First-principles data

compound & symmetry & case & theory & remark & result \\
\hline
CuGePS & R3m & holes & r²SCAN + SOC & The undoped crystal's own electrons and holes change the coefficient by 10 μV/K or more up to 10¹⁹ per cm³ at 300 K, up to 10²⁰ at 600 K and up to 10²⁰ at 900 K, and the second set's often at heavier doping and lower temperature too. Those values, of which some even have their sign reversed, hang on the gap, and on giving electrons and holes the same relaxation time. r2SCAN usually makes a gap too narrow. HSE06 gives these bands a gap of 0.63 eV & Seebeck coefficient (1e+18 cm⁻³ doping, 300 K) -70 uV/K; Seebeck coefficient (1e+19 cm⁻³ doping, 300 K) 19 uV/K; Seebeck coefficient (1e+20 cm⁻³ doping, 300 K) 134 uV/K; Seebeck coefficient (1e+21 cm⁻³ doping, 300 K) 39 uV/K \\
SrHfSi3O9 & P-6c2 & holes & HSE06 + SOC & - & Seebeck coefficient (1e+18 cm⁻³ doping, 300 K) 704 uV/K; Seebeck coefficient (1e+19 cm⁻³ doping, 300 K) 505 uV/K; Seebeck coefficient (1e+20 cm⁻³ doping, 300 K) 307 uV/K; Seebeck coefficient (1e+21 cm⁻³ doping, 300 K) 113 uV/K \\
BiRhSe & P2$_{1}$3 & free carriers (electrons) & HSE06 + SOC & - & Seebeck coefficient (1e+18 cm⁻³ doping, 300 K) -616 uV/K; Seebeck coefficient (1e+19 cm⁻³ doping, 300 K) -419 uV/K; Seebeck coefficient (1e+20 cm⁻³ doping, 300 K) -228 uV/K; Seebeck coefficient (1e+21 cm⁻³ doping, 300 K) -72 uV/K \\
CaMgNiH$_{4}$ & P2$_{1}$3 & free carriers (electrons) & r²SCAN + SOC & - & Seebeck coefficient (1e+18 cm⁻³ doping, 300 K) -737 uV/K; Seebeck coefficient (1e+19 cm⁻³ doping, 300 K) -539 uV/K; Seebeck coefficient (1e+20 cm⁻³ doping, 300 K) -342 uV/K; Seebeck coefficient (1e+21 cm⁻³ doping, 300 K) -157 uV/K \\
ZnBeSe2 & I-42d & holes & HSE06 + SOC & - & Seebeck coefficient (1e+18 cm⁻³ doping, 300 K) 493 uV/K; Seebeck coefficient (1e+19 cm⁻³ doping, 300 K) 298 uV/K; Seebeck coefficient (1e+20 cm⁻³ doping, 300 K) 129 uV/K; Seebeck coefficient (1e+21 cm⁻³ doping, 300 K) 43 uV/K \\
Ba$_{2}$ZrSe$_{2}$S$_{2}$ & I4/mmm & p-type transport & r²SCAN + SOC & The undoped crystal's own electrons and holes change the coefficient by 10 μV/K or more up to 10¹⁸ per cm³ at 600 K and up to 10¹⁹ at 900 K, and the second set's often at heavier doping and lower temperature too. Those values, of which some even have their sign reversed, hang on the gap, and on giving electrons and holes the same relaxation time. r2SCAN usually makes a gap too narrow. HSE06 gives these bands a gap of 1.03 eV & Seebeck coefficient (1e+18 cm⁻³ doping, 300 K) 515 uV/K; Seebeck coefficient (1e+19 cm⁻³ doping, 300 K) 325 uV/K; Seebeck coefficient (1e+20 cm⁻³ doping, 300 K) 183 uV/K; Seebeck coefficient (1e+21 cm⁻³ doping, 300 K) 76 uV/K \\
Ba2Si3O8 & P21 & holes & HSE06 + SOC & The holes are so heavy that they may hop rather than move in bands, which the calculation assumes & Seebeck coefficient (1e+18 cm⁻³ doping, 300 K) 711 uV/K; Seebeck coefficient (1e+19 cm⁻³ doping, 300 K) 512 uV/K; Seebeck coefficient (1e+20 cm⁻³ doping, 300 K) 315 uV/K; Seebeck coefficient (1e+21 cm⁻³ doping, 300 K) 123 uV/K \\
SrCuScSe$_{2}$S & Cmcm & p-type transport & r²SCAN + SOC & The undoped crystal's own electrons and holes change the coefficient by 10 μV/K or more up to 10¹⁸ per cm³ at 900 K, and the second set's often at heavier doping and lower temperature too. Those values hang on the gap, and on giving electrons and holes the same relaxation time. r2SCAN usually makes a gap too narrow. HSE06 gives these bands a gap of 1.57 eV & Seebeck coefficient (1e+18 cm⁻³ doping, 300 K) 444 uV/K; Seebeck coefficient (1e+19 cm⁻³ doping, 300 K) 253 uV/K; Seebeck coefficient (1e+20 cm⁻³ doping, 300 K) 104 uV/K; Seebeck coefficient (1e+21 cm⁻³ doping, 300 K) 51 uV/K \\
Ga$_{2}$SbS$_{4}$ & P4/nnc & free carriers (electrons) & HSE06 + SOC & - & Seebeck coefficient (1e+18 cm⁻³ doping, 300 K) -654 uV/K; Seebeck coefficient (1e+19 cm⁻³ doping, 300 K) -455 uV/K; Seebeck coefficient (1e+20 cm⁻³ doping, 300 K) -259 uV/K; Seebeck coefficient (1e+21 cm⁻³ doping, 300 K) -70 uV/K \\
BaSiO3 & R-3m & holes & HSE06 + SOC & - & Seebeck coefficient (1e+18 cm⁻³ doping, 300 K) 580 uV/K; Seebeck coefficient (1e+19 cm⁻³ doping, 300 K) 383 uV/K; Seebeck coefficient (1e+20 cm⁻³ doping, 300 K) 196 uV/K; Seebeck coefficient (1e+21 cm⁻³ doping, 300 K) 64 uV/K \\
CaLaGaO$_{4}$ & Pnma & p-type transport & r²SCAN + SOC & The holes are so heavy that they may hop rather than move in bands, which the calculation assumes & Seebeck coefficient (1e+18 cm⁻³ doping, 300 K) 720 uV/K; Seebeck coefficient (1e+19 cm⁻³ doping, 300 K) 522 uV/K; Seebeck coefficient (1e+20 cm⁻³ doping, 300 K) 326 uV/K; Seebeck coefficient (1e+21 cm⁻³ doping, 300 K) 144 uV/K \\
KMgPO4·H2O & Pmn21 & holes & HSE06 + SOC & The holes are so heavy that they may hop rather than move in bands, which the calculation assumes & Seebeck coefficient (1e+18 cm⁻³ doping, 300 K) 861 uV/K; Seebeck coefficient (1e+19 cm⁻³ doping, 300 K) 662 uV/K; Seebeck coefficient (1e+20 cm⁻³ doping, 300 K) 464 uV/K; Seebeck coefficient (1e+21 cm⁻³ doping, 300 K) 267 uV/K \\
RbAsF$_{6}$ & R$\bar{3}$ & p-type transport & r²SCAN + SOC & The holes are so heavy that they may hop rather than move in bands, which the calculation assumes & Seebeck coefficient (1e+18 cm⁻³ doping, 300 K) 850 uV/K; Seebeck coefficient (1e+19 cm⁻³ doping, 300 K) 652 uV/K; Seebeck coefficient (1e+20 cm⁻³ doping, 300 K) 454 uV/K; Seebeck coefficient (1e+21 cm⁻³ doping, 300 K) 256 uV/K \\
Cu$_{2}$MgS$_{2}$ & P$\bar{3}$m1 & p-type transport & HSE06 + SOC & - & Seebeck coefficient (1e+18 cm⁻³ doping, 300 K) 582 uV/K; Seebeck coefficient (1e+19 cm⁻³ doping, 300 K) 383 uV/K; Seebeck coefficient (1e+20 cm⁻³ doping, 300 K) 188 uV/K; Seebeck coefficient (1e+21 cm⁻³ doping, 300 K) 56 uV/K \\
C15b MgCu$_{4}$Sn & - & free carriers (electrons) & r²SCAN + SOC & The undoped crystal's own electrons and holes change the coefficient by 10 μV/K or more up to 10²¹ per cm³ at 300 K, up to 10²¹ at 600 K and up to 10²¹ at 900 K, and the second set's often at heavier doping and lower temperature too. Those values, of which some even have their sign reversed, hang on the overlap, and on giving electrons and holes the same relaxation time. r2SCAN can close a real gap. HSE06 gives these bands no gap & Seebeck coefficient (1e+18 cm⁻³ doping, 300 K) 6 uV/K; Seebeck coefficient (1e+19 cm⁻³ doping, 300 K) 6 uV/K; Seebeck coefficient (1e+20 cm⁻³ doping, 300 K) 5 uV/K; Seebeck coefficient (1e+21 cm⁻³ doping, 300 K) 3 uV/K \\
Ba$_{3}$(AsO$_{4}$)$_{2}$ & R$\bar{3}$m & free carriers (electrons) & r²SCAN + SOC & - & Seebeck coefficient (1e+18 cm⁻³ doping, 300 K) -386 uV/K; Seebeck coefficient (1e+19 cm⁻³ doping, 300 K) -197 uV/K; Seebeck coefficient (1e+20 cm⁻³ doping, 300 K) -61 uV/K \\
Be$_{2}$GeSiAs$_{4}$ & I$\bar{4}$ & free carriers (electrons) & HSE06 + SOC & - & Seebeck coefficient (1e+18 cm⁻³ doping, 300 K) -347 uV/K; Seebeck coefficient (1e+19 cm⁻³ doping, 300 K) -165 uV/K; Seebeck coefficient (1e+20 cm⁻³ doping, 300 K) -51 uV/K \\
BaPdTe & I41md & holes & HSE06 + SOC & - & Seebeck coefficient (1e+18 cm⁻³ doping, 300 K) 526 uV/K; Seebeck coefficient (1e+21 cm⁻³ doping, 300 K) 54 uV/K \\
Cs$_{2}$Zn$_{3}$S$_{4}$ & Ibam & free carriers (electrons) & HSE06 + SOC & - & Seebeck coefficient (1e+18 cm⁻³ doping, 300 K) -340 uV/K; Seebeck coefficient (1e+19 cm⁻³ doping, 300 K) -169 uV/K \\
YBi2O4Cl & P4/mmm & holes & HSE06 + SOC & - & Seebeck coefficient (1e+18 cm⁻³ doping, 300 K) 560 uV/K; Seebeck coefficient (1e+19 cm⁻³ doping, 300 K) 362 uV/K; Seebeck coefficient (1e+20 cm⁻³ doping, 300 K) 177 uV/K; Seebeck coefficient (1e+21 cm⁻³ doping, 300 K) 59 uV/K \\
MgHfWO$_{6}$ & P4$_{2}$nm & free carriers (electrons) & HSE06 + SOC & - & Seebeck coefficient (1e+18 cm⁻³ doping, 300 K) -666 uV/K; Seebeck coefficient (1e+19 cm⁻³ doping, 300 K) -467 uV/K; Seebeck coefficient (1e+20 cm⁻³ doping, 300 K) -271 uV/K; Seebeck coefficient (1e+21 cm⁻³ doping, 300 K) -93 uV/K \\
gamma-Sr$_{2}$GeSe$_{4}$ & - & free carriers (electrons) & HSE06 + SOC & - & Seebeck coefficient (1e+18 cm⁻³ doping, 300 K) -387 uV/K; Seebeck coefficient (1e+19 cm⁻³ doping, 300 K) -198 uV/K; Seebeck coefficient (1e+20 cm⁻³ doping, 300 K) -62 uV/K \\
La$_{2}$GeMoO$_{8}$ & I$\bar{4}$ & p-type transport & HSE06 + SOC & - & Seebeck coefficient (1e+18 cm⁻³ doping, 300 K) 771 uV/K; Seebeck coefficient (1e+19 cm⁻³ doping, 300 K) 573 uV/K; Seebeck coefficient (1e+20 cm⁻³ doping, 300 K) 375 uV/K; Seebeck coefficient (1e+21 cm⁻³ doping, 300 K) 181 uV/K \\
CaYCuSe3 & Cmcm & electrons & HSE06 + SOC & - & Seebeck coefficient (1e+18 cm⁻³ doping, 300 K) -457 uV/K; Seebeck coefficient (1e+19 cm⁻³ doping, 300 K) -262 uV/K; Seebeck coefficient (1e+20 cm⁻³ doping, 300 K) -96 uV/K; Seebeck coefficient (1e+21 cm⁻³ doping, 300 K) -24 uV/K \\